DFT results

Formula	Space group	Method	Result
antifluorite rubidium oxide	-	RPBE	unit cell volume 352.7 Å³; number of atoms in the cell 12
trigonal Cd₂AsCl	P3m1	DFT (PBE)	unit cell volume 123.8 Å³; number of atoms in the cell 4
tetragonal intermetallic Ti₃Pd₅	P4/mmm	DFT (PBEsol)	unit cell volume (Z = 1) 120.3 Å³
monoclinic intermetallic BaAu₂Bi₂	P2₁/m	r²SCAN+rVV10	unit cell volume (Z = 2) 283.3 Å³
fischesserite Ag₃AuSe₂	-	r²SCAN+rVV10	unit cell volume (Z = 8) 983.5 Å³; volume per atom 20.49 Å³
SnPtSe4	C2/m	rev-vdW-DF2	unit cell volume 285.5 Å³; number of formula units Z 2; volume per atom 23.79 Å³
trigonal gold aluminum telluride (AuAlTe₂)	P3̄m1	DFT (PBEsol)	unit cell volume 95.35 Å³; number of atoms in the cell 4
Pt2NiAl4	R-3m	DFT-LDA	unit cell volume (hexagonal axes) 302.6 Å³; number of formula units Z 3
cubic ordered Mg₀.₇₅Cd₀.₂₅Se	P4̄3m	r²SCAN+rVV10	unit cell volume (8 atoms) 212.8 Å³
monoclinic InGaSeTe	Cm	DFT-LDA	unit cell volume (8 atoms) 203.0 Å³
orthorhombic intermetallic Mn₂Pt₅Ga	Cmmm	DFT (r2SCAN)	unit cell volume 238.1 Å³; number of atoms in the cell 16
zinc-blende cadmium telluride	-	Stillinger-Weber (force field)	unit cell volume (8 atoms) 271.8 Å³
CaMgBiBr	R-3m	PET-MAD-S 1.6+D3(BJ) (machine-learned potential)	unit cell volume (hexagonal axes) 724.9 Å³; number of formula units Z 6
δ-Pd₂Al₃	-	r²SCAN+SOC	unit cell volume (5 atoms) 79.53 Å³; volume per atom 15.91 Å³
Zr2(PO4)2(SO4)	Pc	DFT (r2SCAN)	unit cell volume 1004 Å³; number of formula units Z 4
hexagonal MgSc₂SiO₆	P6̄m2	DFT (PBE)	unit cell volume (10 atoms) 110.1 Å³; volume per atom 11.01 Å³
orthorhombic intermetallic Ti₃VZn₄	Pmmm	DFT (r2SCAN)	unit cell volume 119.9 Å³; number of formula units Z 1
K4Ag2SbBi	Amm2	hybrid DFT (HSE06)	unit cell volume (Z = 2) 572.2 Å³
orthorhombic calcium titanium oxide (CaTi₂O₄)	Cmcm	GFN1-xTB (tight binding)	unit cell volume (Z = 4) 209.1 Å³; volume per atom 7.469 Å³
diopside (calcium magnesium metasilicate)	-	DFT-LDA	unit cell volume (40 atoms) 425.6 Å³
monoclinic calcium magnesium vanadium oxide (CaMgV₂O₇)	C2	DFT (r2SCAN)	unit cell volume 290.1 Å³; number of atoms in the cell 22; volume per atom 13.19 Å³
tetragonal ordered Ta₀.₅Nb₂.₅Ru	I4/mmm	r²SCAN+SOC	unit cell volume (16 atoms) 269.8 Å³; volume per atom 16.86 Å³
monoclinic MoOI₂	C2/m	r²SCAN+U+rVV10	unit cell volume (Z = 4) 431.8 Å³; volume per atom 26.99 Å³
orthorhombic magnesium indium tin selenide (MgInSn₂Se₅)	Cmc2₁	r²SCAN+rVV10	unit cell volume 954.7 Å³; number of formula units Z 4
tetragonal intermetallic MnIn₃	P4₂/mnm	DFT (r2SCAN)	unit cell volume (16 atoms) 374.2 Å³; volume per atom 23.39 Å³
beta-magnesium silver antimonide	P4/nmm	PET-OMat-S (machine-learned potential)	unit cell volume 135.1 Å³; number of formula units Z 2
rhombohedral lead bismuth hafnium oxide (PbBi₂HfO₆)	R3	DFT (r2SCAN)	unit cell volume (hexagonal axes, 30 atoms) 472.1 Å³
rhombohedral rubidium thallium gallium fluoride (RbTl₂Ga₃F₁₂)	R3̄m	DFT (r2SCAN)	unit cell volume (hexagonal axes) 841.9 Å³; number of formula units Z 3
cubic Na₄BrF₃	Pm3̄m	DFT (PBE)	unit cell volume (8 atoms) 142.5 Å³
monoclinic barium strontium lead selenide (BaSrPb₂Se₄)	P2/m	DFT (PBEsol)	unit cell volume 244.5 Å³; number of formula units Z 1
GeSnO4	Pmn21	DFT (PBEsol)	unit cell volume 129.5 Å³; number of formula units Z 2
monoclinic NaGaSi₂N₄	Pc	r²SCAN+rVV10	unit cell volume 170.1 Å³; number of atoms in the cell 16; volume per atom 10.63 Å³